Computed values

Within r²SCAN, aluminium fluoride in No. 129 is found to have a calculated bandgap energy of 8.61 eV. Experiment gives AlF3 (R-3c) a band gap of 11.0 eV (approximate value). The (010) surface of TlHClBr in Cm (7.5 Å film) was studied in HSE, where its calculated bandgap energy equals 4.19 eV. Ga2O3 in Pnma (on the lattice of Sc2O3) was studied in GGA-PBEsol, where its calculated bandgap energy equals 0.97 eV. When unstrained Ga2O3 (C2/m) is measured, the band gap is 4.8 eV. Within HSE, CeNa<sub>4</sub>S<sub>8</sub>Tb<sub>3</sub> in No. 166 (remark: 4f levels left out) is found to have a calculated bandgap energy of 2.77 eV.